Simulation summary

TiTa2SiC4 [P3m1, No. 156] by SevenNet-0 (machine-learned potential) => volume of the unit cell (8 atoms) 102.8 Å³
ZnAlPSe [R3m, No. 160] by DFT (r2SCAN) => cell volume V (hexagonal axes, Z = 3) 257.9 Å³, volume per atom 21.49 Å³
NbTcB [P-62m, No. 189] by DFT (r2SCAN) => unit cell volume 111.9 Å³, number of formula units Z 3
LaLu3N2Se2F2 [Cm] by DFT (r2SCAN) => volume of the unit cell 377.9 Å³, number of atoms in the cell 20, volume per atom 18.90 Å³
Ag2CuAl3 [Cmmm, No. 65] by rev-vdW-DF2 => unit cell volume 191.7 Å³, number of atoms in the cell 12
Pb2CdSnS4 [P4mm, No. 99] by WC => unit-cell volume 191.9 Å³, number of atoms in the cell 8
Zr2Si [P-62m, No. 189] by DFT (PBEsol) => unit cell volume 173.6 Å³, number of formula units Z 3
Pb2ZrTiO6 [Pmm2, No. 25] by DFT (PBE) => volume of the unit cell 144.2 Å³, number of atoms in the cell 10
Y2ZnGa9 [P4/mmm, No. 123] by DFT (r2SCAN) => unit-cell volume (12 atoms) 222.0 Å³
KCu2F8 [I422] by DFT (r2SCAN) => unit cell volume 350.5 Å³, number of atoms in the cell 22
La5LiS8 [I-4, No. 82] by MACE-MPA-0 (machine-learned potential) => unit cell volume (28 atoms) 658.6 Å³
SiO2 [P6422, No. 181] by rev-vdW-DF2 => cell volume (9 atoms) 124.5 Å³
Rh5AgIn4 [P4/mmm, No. 123] by DFT (PBEsol) => unit-cell volume 160.0 Å³, number of formula units Z 1
WMnB8 [P2/m] by PET-OMat-S (machine-learned potential) => unit-cell volume (10 atoms) 79.46 Å³
La5IrS4 [I4/m, No. 87] by DFT (r2SCAN) => conventional cell volume (20 atoms) 524.2 Å³
C15 YAl2 by PET-OMat (a learned potential that was trained on PBE), at its own relaxed structure and not DFT's => conventional cell volume 488.6 Å³, number of formula units Z 8, volume per atom 20.36 Å³
MgO by DFT (r2SCAN) => unit cell volume 74.32 Å³, number of formula units Z 4, volume per atom 9.290 Å³
SnAs2S2Te2 [R3m] by r2SCAN+rVV10 => conventional cell volume (hexagonal axes) 524.3 Å³, number of atoms in the cell 21
TiCdMg2 [P4/mmm, No. 123] by DFT (r2SCAN) => volume of the conventional unit cell 78.47 Å³, number of atoms in the cell 4, volume per atom 19.62 Å³
Y3AuZn2Al3 [P-62m, No. 189] by MS-B86bl => cell volume V (9 atoms) 184.2 Å³
C10H4N2S2 [P21/c, No. 14] by rVV10 => volume of the unit cell (Z = 2) 438.5 Å³
Zr8Co2NiPd [P422, No. 89] by EAM (force field) => unit cell volume 226.8 Å³, number of atoms in the cell 12
Cs2Sn2Cl3I3 [P-4m2] by DFT (PBE) => unit-cell volume (10 atoms) 435.5 Å³
Be2HgZnSe4 [Cm, No. 8] by DFT (PBEsol) => unit-cell volume 335.1 Å³, number of formula units Z 2